First-principles data

Q: What does derived from displacements and Berry phases for the dielectric response (r²SCAN+U) give for Mn2TiO6 in P42/mnm?
A: The ω$_{min}$ of the polar optical modes is 133 1/cm.